Simulation summary

r2SCAN gives InNaGe2O6 pyroxene a static dielectric constant of 8.4.
optB88-vdW gives cubic NiW (space group Pm-3m) (on the lattice of WMo) a mean density of states in a window of roughly ±0.2 eV centred on EF of 1.633 states/eV per atom, a Fermi-surface average of vF of 2.757 10⁵ m/s, a largest local spin magnetic moment μ_spin of 0.000 μ_B, a Drude plasma energy ħω_p averaged over directions of 5.232 eV and a (ρλ)_avg over directions of 6.918 10⁻¹⁶ Ω m².
WC gives rhombohedral ordered Al0.5In0.5N (space group R-3m) (remark: doubtful) an average electron effective mass of 0.32 m₀.
r2SCAN gives a (11-20)-oriented hexagonal ordered Hf0.5Zr0.5N surface (space group P-6m2) (6.3 Å film) a surface energy γ of 2.56 J/m².